Computed values

Task: estimate the r2SCAN result for FePdCu (C2/m).
Answer: hull distance 73 meV/atom, cohesive energy Ec 4.26 eV per atom, DOS at the Fermi level 0.47 per eV per atom, bare Sommerfeld coefficient 3.30 mJ/(mol K²) and ρ 9.64 g/cm3

Q: What does r2SCAN give for La3Ni8Au (R3m)?
A: The hull distance is 80 meV/atom, the cohesive energy Ec is 4.65 eV per atom, the DOS at the Fermi level is 0.54 per eV per atom, the bare Sommerfeld coefficient is 15.1 mJ/(mol K²), the ρ is 9.70 g/cm3 and the formation energy with SOC is -0.281 eV per atom.

Task: estimate the r2SCAN result for Ba8IrPdPt2 (Cmmm).
Answer: hull distance 18 meV/atom, cohesive energy Ec 3.76 eV per atom, DOS at the Fermi level 0.41 per eV per atom, bare Sommerfeld coefficient 11.6 mJ/(mol K²), ρ 5.73 g/cm3 and formation energy with SOC -0.485 eV per atom

Q: What does r2SCAN give for Hf2BSb (P63/mmc)?
A: The hull distance is 69 meV/atom, the cohesive energy Ec is 6.07 eV per atom, the DOS at the Fermi level is 0.46 per eV per atom, the bare Sommerfeld coefficient is 4.32 mJ/(mol K²), the ρ is 11.03 g/cm3 and the formation energy with SOC is -0.710 eV per atom.

Q: What does r2SCAN give for Ba2BiIr3O12 (C2/m)?
A: The hull distance is 39 meV/atom, the cohesive energy Ec is 4.85 eV per atom, the DOS at the Fermi level is 0.33 per eV per atom, the bare Sommerfeld coefficient is 13.9 mJ/(mol K²), the ρ is 8.23 g/cm3 and the formation energy with SOC is -1.404 eV per atom.

Q: What does r2SCAN give for AgAu2Zn (Imm2)?
A: The hull distance is 35 meV/atom, the cohesive energy Ec is 2.92 eV per atom, the DOS at the Fermi level is 0.28 per eV per atom, the bare Sommerfeld coefficient is 2.60 mJ/(mol K²), the ρ is 14.17 g/cm3 and the formation energy with SOC is -0.130 eV per atom.

Task: estimate the r2SCAN result for ZrPtZn2 (Cmcm).
Answer: hull distance 64 meV/atom, cohesive energy Ec 4.22 eV per atom, DOS at the Fermi level 0.61 per eV per atom, bare Sommerfeld coefficient 5.72 mJ/(mol K²), ρ 10.47 g/cm3 and formation energy with SOC -0.641 eV per atom

Q: What does r2SCAN give for Sc2HfCu3 (Cmmm)?
A: The hull distance is 34 meV/atom, the cohesive energy Ec is 4.56 eV per atom, the DOS at the Fermi level is 0.76 per eV per atom, the bare Sommerfeld coefficient is 10.80 mJ/(mol K²), the ρ is 7.52 g/cm3 and the formation energy with SOC is -0.207 eV per atom.